Calculated properties

tetragonal AgGaSnSe₄ (space group I4̄, tetragonal) by r2SCAN+rVV10 -> Ag RMS displacement per axis at 298 K 0.162 Å, Ga RMS displacement per axis at 298 K 0.123 Å, Sn RMS displacement per axis at 298 K 0.111 Å, Se RMS displacement per axis at 298 K 0.123 Å